First-principles data

Formula	Symmetry	Case	measured	Method	Remark	Surface energy [J/m²]
Pt2Mo-type MoNi<sub>2</sub>	No. 71	(010)-oriented surface, spin-paired calculation	-	r2SCAN	-	2.86
AuBe<sub>2</sub>	No. 227	(331)-oriented surface	-	PBE	-	1.51
Zr<sub>3</sub>RuW<sub>2</sub>Si<sub>3</sub>	No. 38	(010)-oriented surface, slab thickness = 12.2 Å	-	PET-OMat-S (machine-learned potential)	-	2.49
RuNiGe<sub>2</sub>	No. 4	(001)-oriented surface, slab thickness = 4.7 Å	-	PBEsol	-	1.27
ZrTiSi4	Pmmn	(010) surface, 3.6 Å film	-	r2SCAN	doubtful: it includes the strain energy of another functional's geometry	1.60
Pb<sub>4</sub>SnSe<sub>5</sub>	No. 166	(11-20)-oriented surface, slab thickness = 8.6 Å	-	PET-OMAD-S (machine-learned potential)	-	0.32
PtGa	No. 221	(110)-oriented surface	-	r2SCAN	-	0.63
CaRuSi3	I4mm	(100) surface	-	r2SCAN	-	1.13
L12 TiPd<sub>3</sub>	-	(111)-oriented surface	-	r2SCAN+rVV10	-	2.03
AlB2-type ScB<sub>2</sub>	-	(11-20)-oriented surface, slab thickness = 7.8 Å	-	MS2	doubtful: it includes the strain energy of another functional's geometry	3.20
CaCuAs	P-6m2	(10-12) surface	-	r2SCAN	-	1.02
Zn<sub>2</sub>SSe	No. 160	(11-20)-oriented surface, slab thickness = 3.9 Å	-	PBE	doubtful: it includes the strain energy of another functional's geometry	0.25
CaRh<sub>2</sub>Sb	No. 225	(110)-oriented surface	-	r2SCAN	-	0.58
Os<sub>2</sub>Be	No. 140	(112)-oriented surface	-	PBE	-	2.99
Pb(OH)Cl	No. 12	(110)-oriented surface	-	r2SCAN+rVV10	-	0.37
TiTaAl4	Amm2	(010) surface, 7.7 Å film	-	SevenNet-l3i5 (machine-learned potential)	-	1.68
rock-salt ScS	No. 225	(110)-oriented surface, slab thickness = 5.5 Å	-	PBEsol	-	1.14
rock-salt HfC	-	(001)-oriented surface, slab thickness = 11.5 Å	HfC (phase not stated): mean surface energy 2.13 J/m² (1723 K, multiphase equilibrium)	rev-vdW-DF2	doubtful: it includes the strain energy of another functional's geometry	2.09
NbIrPt	No. 44	(110)-oriented surface	-	r2SCAN	-	2.09
MgTa2O6	P42/mnm	(100) surface, 4.7 Å film	-	LDA	doubtful: it includes the strain energy of another functional's geometry	1.41
Ruddlesden-Popper Ba<sub>2</sub>SnO<sub>4</sub>	-	(001)-oriented surface, slab thickness = 19.8 Å	-	LDA	-	0.63
NaCaPd<sub>2</sub>P<sub>2</sub>	No. 26	(102)-oriented surface	-	r2SCAN	-	0.85
TiMoC<sub>2</sub>	No. 166	(11-20)-oriented surface, slab thickness = 7.6 Å	-	LDA	doubtful: it includes the strain energy of another functional's geometry	3.50
AuAg	No. 187	(11-20)-oriented surface, slab thickness = 5.9 Å	-	SevenNet-0 (machine-learned potential)	-	0.86